{"compound": "lisiguangite (BiCuPtS3)", "system": "hole-type charge carriers", "method": "r2SCAN + spin-orbit coupling", "remark": "The undoped crystal's own electrons and holes change the coefficient by 10 μV/K or more up to 10¹⁹ per cm³ at 600 K and up to 10²⁰ at 900 K, and the second set's often at heavier doping and lower temperature too. Those values, of which some even have their sign reversed, hang on the gap, and on giving electrons and holes the same relaxation time. r2SCAN usually makes a gap too narrow", "peak relaxation-time-normalized power factor at 300 K [×10¹⁰ W/(m K² s)]": 11, "peak relaxation-time-normalized power factor at 600 K [×10¹⁰ W/(m K² s)]": 23, "peak relaxation-time-normalized power factor at 900 K [×10¹⁰ W/(m K² s)]": 26}
{"compound": "BaCa(O2)2", "space_group": "P-1", "method": "r²SCAN", "calculated band gap E_g [eV]": 3.1}